DFT results

r2SCAN+rVV10 run on GeBrF [P2_1/m] finished: nearest neighbours (Ge–F) = 1.98 Å, nearest neighbours (Ge–Br) = 2.48 Å
DFT-HSE06 run on InTi2F8 [Immm] finished: calculated gap of one spin = 3.85 eV
DFT-r2SCAN run on wurtz-stannite Cu2FeSiS4 finished: density = 3.94 g/cm³, energy above competing phases = -8 meV/atom, cohesive energy = 4.19 eV/atom; vs experimental value: density 3.85 g/cm³ (orthorhombic, calculated from X-ray cell)
DFT-r2SCAN run on Zr6C2N [P-31m] finished: resistivity times mean free path along worst axis = 21.0 ×10⁻¹⁶ Ω m², spin polarisation of current = 25 %
DFT-r2SCAN run on La6RhGe2 [P-62m] finished: field gradient Vzz (Rh) = 6.00 ×10²¹ V/m², field gradient's asymmetry (Rh) = 0.00, field gradient Vzz (Ge) = -0.58 ×10²¹ V/m², field gradient's asymmetry (Ge) = 0.00, quadrupole coupling size (Ge) = 2.74 MHz, highest NQR line (Ge) = 0.457 MHz
DFT-HSE06 run on a-Al40O60, substitutional C on the O site (C_O) (remark: this method failed its lab check; a learned potential made the glass) finished: standard deviation over sites of the transition level above valence band (+2/+1) = 0.24 eV, standard deviation over sites of the transition level above valence band (+1/0) = 0.55 eV, standard deviation over sites of the transition level above valence band (0/-1) = 0.67 eV, standard deviation over sites of the transition level above valence band (-1/-2) = 0.65 eV, standard deviation over sites of the transition level above valence band (+2/0) = 0.28 eV, standard deviation over sites of the transition level above valence band (+1/-1) = 0.42 eV
r2SCAN+rVV10 run on ZrSe2 (zirconium diselenide) [I4/m] finished: mean Bader basin volume (Zr) = 13.4 Å³, mean Bader basin volume (Se) = 34.3 Å³
HSE06 + SOC run on Ba5As2OS [Cmc2_1], free holes finished: Seebeck coefficient at 900 K (doping 1e+18 per cm³) = 562 μV/K, Seebeck coefficient at 900 K (doping 1e+19 per cm³) = 371 μV/K, Seebeck coefficient at 900 K (doping 1e+20 per cm³) = 186 μV/K, Seebeck coefficient at 900 K (doping 1e+21 per cm³) = 71 μV/K